First-principles data

[PBEsol] LiFeAlH6 (space group P63): total magnetic moment per formula unit = 0.00 μB
[r2SCAN] ScNi₅H₄ (space group C2/m): total magnetic moment per formula unit = 0.00 μB
[r2SCAN] LaThNi₂Cu₂ (space group Imm2): total magnetic moment per formula unit = 0.00 μB
[r2SCAN] Sr₃Sm₄O₉ (space group C2/m) (remark: 4f moments left out): total magnetic moment per formula unit = 0.00 μB
[r2SCAN] Mn₂Fe₄CoNiPd₄ (space group Pmm2) (remark: doubtful: it relaxed to a cell whose proportions differ from the given one's by over 8%; another spin order may be lower): total magnetic moment per formula unit = 24.69 μB
[r2SCAN] MnFePt₁₄ (space group Amm2): total magnetic moment per formula unit = 0.00 μB
[r2SCAN] Ni₅InP (space group P4/mmm): total magnetic moment per formula unit = 0.00 μB
[rev-vdW-DF2] Hg₃SnF₆ (space group R3̄): total magnetic moment per formula unit = 0.00 μB
[r2SCAN] HgGe₆Si₁₂N₂₄ (space group P6̄): total magnetic moment per formula unit = 0.00 μB
[BLYP] FeRh₂In (space group Fm3̄m): total magnetic moment per formula unit = 4.16 μB
[r²SCAN+U+rVV10] FeP₅O₁₅ (space group P2₁/m): total magnetic moment per formula unit = 7.00 μB
[r2SCAN] Fe3B4 (space group Immm) (remark: other calculations of this phase find no net moment): total magnetic moment per formula unit = 4.70 μB